DFT results

- Mg2CdZn2Te5 (I-4m2): r2SCAN+rVV10 phonon entropy at 50 K 75 J/(mol K), phonon entropy at 100 K 174 J/(mol K), phonon entropy at 200 K 317 J/(mol K), phonon entropy at 298 K 410 J/(mol K), phonon entropy at 600 K 581 J/(mol K), phonon entropy at 1000 K 707 J/(mol K)
- Y2NiAl7 (I41md): r2SCAN energy above the ground-state hull 76 meV per atom, cohesive energy Ec 4.27 eV atom⁻¹, DOS(EF) 0.23 per eV per atom, bare electronic specific heat coefficient γ 5.3 mJ/(mol K²), D_calc 3.79 g/cc
- Nb2Cu2B (C2/m): PET-MAD, harmonic, at constant volume, on a structure that the potential relaxed and DFT didn't MLIP harmonic CV(298 K) 108.5 J/(mol K)
- Sn2(SO4)3 (R-3): r2SCAN+rVV10 constant-volume heat capacity at 50 K 63 J/(mol K), constant-volume heat capacity at 100 K 131 J/(mol K), constant-volume heat capacity at 200 K 218 J/(mol K), constant-volume heat capacity at 298 K 274 J/(mol K), constant-volume heat capacity at 600 K 362 J/(mol K), constant-volume heat capacity at 1000 K 398 J/(mol K)